According to r²SCAN+U, ZnCrP2O7 in P21/c has a closest P–O contact distance of 1.50 Å, a closest Zn–O contact distance of 1.93 Å and a closest Cr–O contact distance of 2.00 Å.
At the r²SCAN+U level, monoclinic Ni2F5 in #12 shows a closest Ni–F contact distance of 1.79 Å.
At the DFT (r2SCAN) level, Ca4Zn3 in R-3m shows a closest Ca–Zn contact distance of 3.08 Å.
At the r²SCAN+U+rVV10 level, triclinic CoClF2 in #2 shows a Cl–Cl nearest-neighbor distance of 1.99 Å and a closest Co–F contact distance of 2.03 Å.
At the DFT (r2SCAN) level, hexagonal Pd6Ag2Ge in #189 shows a closest Pd–Ge contact distance of 2.51 Å and a closest Pd–Ag contact distance of 2.76 Å.
According to DFT (r2SCAN), cubic Ra2CePdO6 in #225 has a closest Pd–O contact distance of 2.03 Å, a closest Ce–O contact distance of 2.22 Å and a closest Ra–O contact distance of 3.00 Å.
At the DFT (r2SCAN) level, V2Ni9Si in P4/mmm shows a Ni–Ni nearest-neighbor distance of 2.46 Å, a closest Ni–Si contact distance of 2.46 Å and a closest V–Ni contact distance of 2.47 Å.
At the r²SCAN+rVV10 level, CsHoIn2Br6 in R3 shows a closest Ho–Br contact distance of 2.76 Å, a closest In–Br contact distance of 3.14 Å and a closest Cs–Br contact distance of 3.44 Å.
According to r²SCAN+U, triclinic MgNiP2O7 in #2 has a closest P–O contact distance of 1.50 Å, a closest Ni–O contact distance of 1.99 Å and a closest Mg–O contact distance of 2.03 Å.
At the DFT (r2SCAN) level, rhombohedral CaLa2NiPt8 in #166 shows a closest Ni–Pt contact distance of 2.63 Å, a Pt–Pt nearest-neighbor distance of 2.72 Å, a closest La–Pt contact distance of 3.05 Å and a closest Ca–Pt contact distance of 3.14 Å.
According to r²SCAN+rVV10, CoTa4Te4 in Pbam has a Co–Co nearest-neighbor distance of 2.38 Å, a closest Co–Ta contact distance of 2.57 Å and a closest Ta–Te contact distance of 2.84 Å.
At the r²SCAN+rVV10 level, ZnTe in Cmcm shows a closest Zn–Te contact distance of 2.68 Å.
According to r²SCAN+rVV10, C17H14Cl2N2O2 in P-1 has a closest C–Cl contact distance of 1.73 Å.
At the DFT (r2SCAN) level, triclinic NiRhSe6 in #2 shows a closest Ni–Se contact distance of 2.29 Å, a Se–Se nearest-neighbor distance of 2.29 Å and a closest Rh–Se contact distance of 2.47 Å.
At the DFT (r2SCAN) level, trigonal AcAgCr2O8 in #164 shows a closest Cr–O contact distance of 1.64 Å, a closest Ag–O contact distance of 2.37 Å and a closest Ac–O contact distance of 2.58 Å.
According to DFT (r2SCAN), Sr2Al2SiO7 in P21 has a closest Si–O contact distance of 1.60 Å, a closest Al–O contact distance of 1.71 Å and a closest Sr–O contact distance of 2.46 Å.
According to DFT (r2SCAN), Zn2SiF8 in C2/m has a closest Si–F contact distance of 1.69 Å and a closest Zn–F contact distance of 1.96 Å.
According to DFT (r2SCAN), monoclinic Rh2Cm5O12 in #12 has a closest Rh–O contact distance of 1.97 Å and a minimum Cm–O interatomic distance of 2.34 Å.
According to r²SCAN+rVV10, monoclinic TlMgSbS3 in #11 has a closest Mg–S contact distance of 2.42 Å, a closest Sb–S contact distance of 2.45 Å and a closest Tl–S contact distance of 3.09 Å.
According to DFT (r2SCAN), tetragonal TiMnRhAl in #119 has a closest Mn–Al contact distance of 2.65 Å, a closest Ti–Mn contact distance of 2.65 Å and a closest Ti–Rh contact distance of 2.65 Å.
According to DFT (r2SCAN), hexagonal Ca2Pt3Cu in #194 has a closest Pt–Cu contact distance of 2.63 Å and a closest Ca–Pt contact distance of 3.07 Å.
According to DFT (r2SCAN), monoclinic Sc2TiCo2 in #15 has a Co–Co nearest-neighbor distance of 2.26 Å, a closest Ti–Co contact distance of 2.37 Å and a closest Sc–Co contact distance of 2.74 Å.
At the DFT (r2SCAN) level, K2LuIO6 in Fm-3m shows a closest I–O contact distance of 1.88 Å, a closest Lu–O contact distance of 2.19 Å and a closest K–O contact distance of 2.88 Å.
At the DFT (r2SCAN) level, monoclinic Na3Ho2BiO6 in #12 shows a closest Ho–O contact distance of 2.27 Å, a closest Bi–O contact distance of 2.39 Å and a closest Na–O contact distance of 2.44 Å.